{"compound": "FrHCl2", "space_group": "Immm, orthorhombic", "method": "r²SCAN+rVV10", "electric field gradient (EFG) Vzz at chlorine nuclei [×10²¹ V/m²]": 13.2, "EFG asymmetry (Cl)": 0.03, "Cl quadrupolar coupling magnitude [MHz]": 26.0, "highest nuclear quadrupole resonance frequency of chlorine [MHz]": 13.0}